Computed values

ZrLu2O5 in Cmcm
functional: r²SCAN
κ_lat along the highest-conductivity axis (T = 300 K, r²SCAN): 13.90 W/(m K)